HfZr3Ba4O12 in P4/mmm, #123 was studied in DFT (PBEsol), where its cell volume equals 291.1 Å³ and its number of formula units Z equals 1.
MgHgS2 in Pmc21 was studied in PET-OMAD-S (machine-learned potential), where its cell volume equals 190.5 Å³ and its number of atoms in the cell equals 8.